First-principles data

Crystal; Space group; Theory; Surface ionization potential [eV]
(111)-oriented Rb₂VO₃ surface; No. 63; r2SCAN; 1.5